First-principles data

| crystal | space group | functional | result |
|---|---|---|---|
| VSn | R-3m | DFT-LDA | unit cell volume (hexagonal axes) 102.6 Å³; number of atoms in the cell 6 |
| Ir3O8 | Cmmm, no. 65 | MACE-MPA-0 (machine-learned potential) | unit cell volume (Z = 2) 251.5 Å³ |
| U2Ca3O9 | C2/c, no. 15 | r2SCAN+rVV10 | unit cell volume 868.0 Å³; number of atoms in the cell 56; volume per atom 15.50 Å³ |
| KCN | P4/mmm, no. 123 | r2SCAN meta-GGA | unit cell volume 223.0 Å³; number of formula units Z 4; volume per atom 18.58 Å³ |
| InCs2Sb | Amm2, no. 38 | r2SCAN meta-GGA | unit cell volume 398.5 Å³; number of atoms in the cell 8 |
| Bi2TlO4Br | P4/mmm, no. 123 | r2SCAN meta-GGA | unit cell volume (Z = 1) 140.1 Å³ |
| ordered Sc0.5Ga0.5N | R-3m, no. 166 | DFT (PBEsol) | unit cell volume (hexagonal axes) 247.6 Å³; number of atoms in the cell 24; volume per atom 10.32 Å³ |
| Al3Cu2Rh | Cmmm, no. 65 | DFT (PBEsol) | unit cell volume (12 atoms) 155.7 Å³ |
| Li3Si | P6_3/mmc, no. 194 | DFT (PBE) | unit cell volume 132.8 Å³; number of formula units Z 2 |
| Ta3In | P4/mmm | optB88-vdW | unit cell volume (Z = 1) 76.38 Å³; volume per atom 19.10 Å³ |
| NaClF5 | Cmcm, no. 63 | r2SCAN meta-GGA | unit cell volume (Z = 4) 412.7 Å³ |
| AlBN2 | P-4m2, no. 115 | TPSS | unit cell volume 32.63 Å³; number of atoms in the cell 4 |